compound & space group & system & functional & remark & result \\
\hline
cubic ZnHg$_{3}$S$_{4}$ & P-43m & Hg-on-Zn antisite defect (HgZn), growth conditions most conducive to defect formation & r2SCAN+rVV10 with HSE06 band edges & - & defect formation energy of the +2 charge state for E$_{F}$ at the valence band edge 0.18 eV; defect formation energy of the 0 charge state for E$_{F}$ at the valence band edge 0.08 eV \\
double perovskite barium yttrium tantalate & Fm-3m & N at the O position (NO), growth conditions most conducive to defect formation & r2SCAN with HSE06 band edges & further charges may be stable; The perfect crystal gains by a distortion that a defect or a carrier set off in another calculation, so it is probably unstable at 0 K, and these numbers are for the undistorted form & defect formation energy of the +3 charge state for E$_{F}$ at the valence band edge -1.83 eV; defect formation energy of the +2 charge state for E$_{F}$ at the valence band edge -1.17 eV; defect formation energy of the +1 charge state for E$_{F}$ at the valence band edge 0.45 eV; defect formation energy of the 0 charge state for E$_{F}$ at the valence band edge 1.91 eV; defect formation energy of the -1 charge state for E$_{F}$ at the valence band edge 3.80 eV \\
beta-Mo$_{2}$NdRbO$_{8}$ & - & Nd-on-Mo antisite defect (NdMo), growth conditions most conducive to defect formation & r2SCAN with HSE06 band edges & - & defect formation energy of the +3 charge state for E$_{F}$ at the valence band edge 0.32 eV; defect formation energy of the +2 charge state for E$_{F}$ at the valence band edge 1.09 eV; defect formation energy of the +1 charge state for E$_{F}$ at the valence band edge 2.56 eV; defect formation energy of the 0 charge state for E$_{F}$ at the valence band edge 4.14 eV; defect formation energy of the -1 charge state for E$_{F}$ at the valence band edge 7.20 eV; defect formation energy of the -2 charge state for E$_{F}$ at the valence band edge 10.53 eV \\
tetragonal Ga$_{2}$ZnSiAs$_{4}$ & I-42m & Cr at the Zn position (CrZn), growth conditions most conducive to defect formation & r2SCAN with HSE06 band edges & - & defect formation energy of the +2 charge state for E$_{F}$ at the valence band edge 1.14 eV; defect formation energy of the +1 charge state for E$_{F}$ at the valence band edge 0.70 eV; defect formation energy of the 0 charge state for E$_{F}$ at the valence band edge 1.05 eV; defect formation energy of the -1 charge state for E$_{F}$ at the valence band edge 2.13 eV; defect formation energy of the -2 charge state for E$_{F}$ at the valence band edge 4.75 eV \\